Li2BaTe2 in Pnma, orthorhombic by r²SCAN → M_tot per f.u. 0.00 μ_B
Zn12ThSi5O24 in P1, triclinic by r2SCANh → M_tot per f.u. 0.00 μ_B
Swarts reagent in Pnma, orthorhombic by r²SCAN → M_tot per f.u. 0.00 μ_B
NiCrO4·H2O in C2/c, monoclinic by r2SCAN+U → M_tot per f.u. 0.00 μ_B